First-principles data

Compound, Symmetry, Theory, Result
Ac2MnIrO8, P-1, r²SCAN+U, mean Bader charge (Mn) 1.96 e; mean Bader charge (Ac) 2.34 e; mean Bader charge (Ir) 2.22 e; mean Bader charge (O) -1.11 e
LiPbBiF8, "I-4, No. 82", DFT (r2SCAN), mean Bader charge (Li) 0.92 e; mean Bader charge (Pb) 2.52 e; mean Bader charge (Bi) 2.31 e; mean Bader charge (F) -0.72 e
SrPtNpO6, "P-31c, No. 163", DFT (r2SCAN), mean Bader charge (Sr) 1.70 e; mean Bader charge (Pt) 1.61 e; mean Bader charge (Np) 2.77 e; mean Bader charge (O) -1.01 e
C12H8MnN2O4, "C2/c, No. 15", r²SCAN+rVV10, mean Bader charge (N) -1.35 e; mean Bader charge (H) 0.10 e; mean Bader charge (Mn) 1.61 e; mean Bader charge (C) 0.46 e; mean Bader charge (O) -1.29 e
YbReN3, "C2/c, No. 15", DFT (r2SCAN), mean Bader charge (Yb) 1.78 e; mean Bader charge (Re) 2.25 e; mean Bader charge (N) -1.35 e
Ag3TeI, R3, r²SCAN+rVV10, mean Bader charge (Ag) 0.22 e; mean Bader charge (Te) -0.29 e; mean Bader charge (I) -0.36 e
CeRhSn2, "Cmcm, No. 63", DFT (r2SCAN), mean Bader charge (Ce) 1.48 e; mean Bader charge (Rh) -1.14 e; mean Bader charge (Sn) -0.17 e
Nb5W4Mo, P4/mmm, DFT (r2SCAN), mean Bader charge (Nb) 0.66 e; mean Bader charge (W) -0.69 e; mean Bader charge (Mo) -0.54 e
YIr3P2, "C2/m, No. 12", DFT (r2SCAN), mean Bader charge (Y) 1.83 e; mean Bader charge (Ir) -0.50 e; mean Bader charge (P) -0.17 e
Y4CTe2, "C2/m, No. 12", r²SCAN+rVV10, mean Bader charge (Y) 1.40 e; mean Bader charge (C) -2.40 e; mean Bader charge (Te) -1.61 e
Mg4SnSi, "R-3m, No. 166", DFT (r2SCAN), mean Bader charge (Mg) 1.54 e; mean Bader charge (Sn) -3.04 e; mean Bader charge (Si) -3.11 e
Sc2RuGe2, "C2/m, No. 12", DFT (r2SCAN), mean Bader charge (Sc) 1.55 e; mean Bader charge (Ru) -1.12 e; mean Bader charge (Ge) -0.99 e